Simulation summary

Ba-Sr-Ag compound BaSr2Ag6 (P6/mmm); DFT (LDA); density of states within about 0.2 eV of the Fermi level 0.360 states/eV per atom
Hf6RhSn2 (P-62m); DFT-PBEsol; density of states within about 0.2 eV of the Fermi level 0.793 states/eV per atom